DFT results

Within PET-OMAD-S (machine-learned potential), monoclinic Ti₄W₃IrSi₈ (Pm) is found to have a cell volume (16 atoms) of 224.7 Å³. Within LDA, monoclinic Ca₆S₅Se (C2/m) is found to have a cell volume (Z = 2) of 535.8 Å³.